DFT results

r2SCAN+rVV10 with HSE06's edges gives ScCu2 [I4/mmm] an electron Schottky barrier in contact with GaN(10−10) from r2SCAN+rVV10 using HSE06 band edges of 0.76 eV and a r2SCAN+rVV10 p-type SBH with GaN(10−10) using band edges from HSE06 of 2.49 eV.